Simulation summary

r²SCAN predicts that VCr2Ga (Ama2) (at 600 K) has a frequency at 50% cumulative lattice thermal conductivity of 121 cm⁻¹ and a frequency at 90% cumulative lattice thermal conductivity of 203 cm⁻¹.
r²SCAN gives CaSnV2O8 (C2/m, monoclinic) (300 K) a frequency at 50% cumulative lattice thermal conductivity of 59 cm⁻¹ and a frequency at 90% cumulative lattice thermal conductivity of 214 cm⁻¹.
r2SCAN+U predicts that SrFe(PO4)F2 (P21/c) (at 300 K) has a frequency at 50% cumulative lattice thermal conductivity of 87 cm⁻¹ and a frequency at 90% cumulative lattice thermal conductivity of 383 cm⁻¹.
r2SCAN+U gives FeSbO2F2 (C2/c, monoclinic) (600 K) a frequency at 50% cumulative lattice thermal conductivity of 63 cm⁻¹ and a frequency at 90% cumulative lattice thermal conductivity of 287 cm⁻¹.
r²SCAN gives RaZnAsF (P4/nmm, tetragonal) (300 K) a frequency at 50% cumulative lattice thermal conductivity of 44 cm⁻¹ and a frequency at 90% cumulative lattice thermal conductivity of 105 cm⁻¹.
r²SCAN predicts that MgHgS2 (R3m, rhombohedral) (300 K) has a frequency at 50% cumulative lattice thermal conductivity of 101 cm⁻¹ and a frequency at 90% cumulative lattice thermal conductivity of 148 cm⁻¹.
r2SCAN+rVV10 predicts that InSe3 (P1, triclinic) (300 K) has a frequency at 50% cumulative lattice thermal conductivity of 27 cm⁻¹ and a frequency at 90% cumulative lattice thermal conductivity of 66 cm⁻¹.
r2SCAN+rVV10 gives DySI (Pmmn) (at 600 K) a frequency at 50% cumulative lattice thermal conductivity of 55 cm⁻¹ and a frequency at 90% cumulative lattice thermal conductivity of 238 cm⁻¹.
r²SCAN predicts that Zr3Ni4Bi2Sb2 (I-42m, tetragonal) (600 K) has a frequency at 50% cumulative lattice thermal conductivity of 44 cm⁻¹ and a frequency at 90% cumulative lattice thermal conductivity of 124 cm⁻¹.
r²SCAN predicts that AuOF (R-3) (at 600 K) has a frequency at 50% cumulative lattice thermal conductivity of 22 cm⁻¹ and a frequency at 90% cumulative lattice thermal conductivity of 62 cm⁻¹.
r²SCAN gives SrCaGaGeN (P2_1/m, monoclinic) (300 K) a frequency at 50% cumulative lattice thermal conductivity of 55 cm⁻¹ and a frequency at 90% cumulative lattice thermal conductivity of 110 cm⁻¹.
r2SCAN+rVV10 gives MnSbSe4 (C2/m, monoclinic) (600 K) a frequency at 50% cumulative lattice thermal conductivity of 48 cm⁻¹ and a frequency at 90% cumulative lattice thermal conductivity of 98 cm⁻¹.
r²SCAN predicts that Sr2CuGaO3S (P4/nmm) (at 300 K) has a frequency at 50% cumulative lattice thermal conductivity of 76 cm⁻¹ and a frequency at 90% cumulative lattice thermal conductivity of 374 cm⁻¹.
r2SCAN+U predicts that Co10Ge3O16 (R-3m, rhombohedral) (300 K) has a frequency at 50% cumulative lattice thermal conductivity of 82 cm⁻¹ and a frequency at 90% cumulative lattice thermal conductivity of 155 cm⁻¹.
r²SCAN predicts that Si3C (P-4m2) (at 600 K) has a frequency at 50% cumulative lattice thermal conductivity of 141 cm⁻¹ and a frequency at 90% cumulative lattice thermal conductivity of 237 cm⁻¹.
r2SCAN+rVV10 predicts that AgCuIn2Se4 (I-4, tetragonal) (300 K) has a frequency at 50% cumulative lattice thermal conductivity of 21 cm⁻¹ and a frequency at 90% cumulative lattice thermal conductivity of 82 cm⁻¹.